When rhombohedral MgZrO3 (magnesium zirconate) (R3c, no. 161) is calculated with r²SCAN, the cell volume (hexagonal axes, Z = 6) is 344.7 Å³ and the volume per atom is 11.49 Å³.
When Ti3Rh5 (Pbam) is calculated with r²SCAN, the cell volume (Z = 2) is 229.8 Å³.
We ran r²SCAN+rVV10 on monoclinic C8H7BrN2 (P21/c, no. 14) and found that its cell volume is 762.5 Å³ and its number of formula units Z is 4.
We ran rigid-ion Morse (force field) on cubic ordered Mg0.75Zn0.25O (Pm-3m, no. 221) and found that its cell volume (8 atoms) is 75.28 Å³ and its volume per atom is 9.409 Å³.
We ran r²SCAN on HfW2ZrSi4 (Pm) and found that its cell volume (16 atoms) is 250.6 Å³.
We ran r²SCAN on Yb (P63/mmc) and found that its cell volume is 69.84 Å³ and its number of atoms in the cell is 2.
We ran r²SCAN on tetragonal SnGe2C4Si (I-42m, no. 121) and found that its cell volume is 198.7 Å³ and its number of formula units Z is 2.
We ran r²SCAN on triclinic GaNi3O7 (P-1, no. 2) and found that its cell volume is 222.2 Å³ and its number of atoms in the cell is 22.
We ran MACE-MPA-0 (machine-learned potential) on As4O4SeTe (C2/m) and found that its cell volume is 410.1 Å³ and its number of atoms in the cell is 20.
When CaMg2S3 (C2/m) is calculated with PET-OMAD-S (machine-learned potential), the cell volume (24 atoms) is 456.0 Å³.
We ran r²SCAN+rVV10 on LiI (P63/mmc) and found that its cell volume (8 atoms) is 213.0 Å³.
When tetragonal ZnCd2SeTe2 (I-4m2, no. 119) is calculated with PBEsol+D3, the cell volume (Z = 2) is 347.5 Å³.